Fe₂NbS₃ (space group P2₁/m) was studied in r2SCAN+SOC, where its spin-only saturation magnetization μ₀M_s equals 0.53 T.
Ni₅Pt₂Cu (space group I4/mmm) was studied in r2SCAN+SOC, where its spin-only saturation magnetization μ₀M_s equals 0.51 T.
Na₁₄Mn₂O₉ (space group P3̄) was studied in r2SCAN+SOC, where its spin-only saturation magnetization μ₀M_s equals 0.33 T.
Within r2SCAN+SOC, Mg₂Cr₂O₇ (space group P1̄) is found to have a spin-only saturation magnetization μ₀M_s of 0.18 T.
CrNi₉Ga₂ (space group P4/mmm) was studied in r2SCAN+SOC, where its spin-only saturation magnetization μ₀M_s equals 0.14 T.
MgMnCr₄Se₈ (space group F4̄3m) was studied in r2SCAN+SOC, where its spin-only saturation magnetization μ₀M_s equals 0.65 T.
CoPd₄Pt₃ (space group C2/m) was studied in r2SCAN+SOC, where its spin-only saturation magnetization μ₀M_s equals 0.45 T.
CeCr₂Al₂₀ (space group Fd3̄m) was studied in r2SCAN+SOC, where its spin-only saturation magnetization μ₀M_s equals 0.09 T.
Within r2SCAN+SOC, BaCuVS₃ (space group Cmcm) is found to have a spin-only saturation magnetization μ₀M_s of 0.19 T.
Within r2SCAN+SOC, YMn₂B₂ (space group C2/c) is found to have a spin-only saturation magnetization μ₀M_s of 0.91 T.
Sc₂Co₂Si (space group Immm) was studied in r2SCAN+SOC, where its spin-only saturation magnetization μ₀M_s equals 0.14 T.
CrFeNi₆ (space group P4/mmm) was studied in r2SCAN+SOC, where its spin-only saturation magnetization μ₀M_s equals 1.29 T.
Within r2SCAN+SOC, Ti4Co5Ga (space group P4/mmm) is found to have a spin-only saturation magnetization μ₀M_s of 0.36 T.
Within r2SCAN+SOC, V₂RhIr₃ (space group Cmmm) is found to have a spin-only saturation magnetization μ₀M_s of 0.12 T.
Within r2SCAN+SOC, Ti₄Nb₂In (space group C2/m) is found to have a spin-only saturation magnetization μ₀M_s of 0.43 T.
Fe₄Co (space group R3̄m) was studied in r2SCAN+SOC, where its spin-only saturation magnetization μ₀M_s equals 2.52 T.
Within r2SCAN+SOC, YCo₉Zn₂ (space group P4/mbm) is found to have a spin-only saturation magnetization μ₀M_s of 1.12 T.
Fr₂LiCrF₆ (space group P3̄m1) was studied in r2SCAN+SOC, where its spin-only saturation magnetization μ₀M_s equals 0.20 T.